DFT results

We ran r2SCAN on Cu2ZnGaTe4 (space group I-42m) and found that its density of states N(E) averaged over approximately E_F ± 0.4 eV is 0.439 states/eV per atom.